Computed values

* Li2HfO3 (space group C2/c), O self-interstitial: r2SCAN with HSE06 band edges unpaired electrons (charge +2) 0.00, unpaired electrons (charge +1) 1, unpaired electrons (charge 0) 0.00, unpaired electrons (charge -1) 1, unpaired electrons (charge -2) 0.00
* CaCu5In7 (space group Imm2): r2SCAN colour CIELAB (L*) 88, colour CIELAB (a*) 0.00, colour CIELAB (b*) 1, colour CIELAB (C*) 1